Computed values

Q: What does G0W0 with the Bethe-Salpeter equation (from r2SCAN) give for orthorhombic lanthanum indate?
A: The calculated optical gap E_opt from G_0W_0 plus the Bethe-Salpeter equation is 4.47 eV, the energy of the lowest-lying direct excitonic state at the G₀W₀+BSE level is 4.47 eV and the calculated binding energy of the exciton associated with the optical gap is 0.26 eV.

Task: estimate the HSE06 result for O-site C in Ti33.33O66.67 glass (remark: this method failed its lab check; a learned potential made the glass).
Answer: standard deviation of the (+1/0) charge transition level above the VBM across sites 0.24 eV and standard deviation of the (0/-2) charge transition level above the VBM across sites 0.11 eV

Q: What does r2SCAN+rVV10 give for Ti3VTe8 in No. 166?
A: The DOS at the Fermi level is 0.44 per eV per atom.

Task: estimate the r2SCAN+U result for Li2NiCr(PO4)2 in No. 11.
Answer: Cr NQCC (absolute value) 33.4 MHz and highest-frequency Cr NQR line 16.7 MHz

Q: What does r²SCAN give for PdPt3 in No. 139?
A: The DOS at the Fermi level is 1.41 per eV per atom.

Task: estimate the r²SCAN result for 57.3In2O3-29SnO2-9.7MgO-4Ga2O3 glass (mol%) (remark: a learned potential made the glass).
Answer: static dielectric constant 16.623

Task: estimate the r²SCAN result for Pr2InGe2 in No. 127.
Answer: resistivity–mean free path product along the worst axis 31.3 ×10⁻¹⁶ Ω m²

Task: estimate the PET-MAD-S 1.6 (machine-learned potential) result for MgZnSe2 in P-6m2.
Answer: Hill-averaged shear modulus G_H 20.32 GPa, E_VRH 54.35 GPa, elastic modulus C11 89.21 GPa, elastic modulus C12 62.44 GPa, elastic modulus C13 35.61 GPa and elastic modulus C33 70.34 GPa

Task: estimate the r2SCAN+U result for Ni3MnFeGaO8(02-21) surface in No. 160.
Answer: surface energy 1.64 J/m^2

Task: estimate the r²SCAN result for Zr10Si3Sb3 in No. 189.
Answer: mean Bader charge on zirconium atoms 1.10 e, mean Bader charge on silicon atoms -1.89 e and mean Bader charge on antimony atoms -1.77 e

Task: estimate the r2SCAN + SOC result for CoPt8Cu2 in No. 12.
Answer: Cu orbital moment for magnetization along the b axis -0.006 Bohr magnetons and m_orb(Cu) for M ∥ [0.20 0 1] -0.003 Bohr magnetons

Q: What does r2SCAN+rVV10 give for R-3m Sb2Te3(0001) on R-3m NaN3(01-12)?
A: The work per unit area to separate the interface into two free surfaces is 0.236 J/m^2, the minimum atom–atom distance between film and substrate is 3.32 Å and the interfacial dipole is 0.245 eV.

Q: What does r2SCAN with HSE06 band edges give for O-site Cl in CaTe2O5 in No. 14 (4e site, x = 0.48, y = 0.61, z = 0.09, in the growth limit that most favours the defect)?
A: The formation energy at the VBM for charge state +1 is -1.40 eV, the formation energy at the VBM for charge state 0 is 1.19 eV and the formation energy at the VBM for charge state -1 is 4.21 eV.

Q: What does PBEsol give for KLi6AsO6 in No. 166?
A: The formation energy from the elements is -1.85 eV per atom.

Q: What does r2SCAN+U give for MnAlW2O8 in No. 2?
A: The formation energy from the elements is -2.39 eV per atom.

Task: estimate the r²SCAN result for Sc5Th2Zr3C3N7 in Cm.
Answer: net spin moment 0.00 Bohr magnetons per atom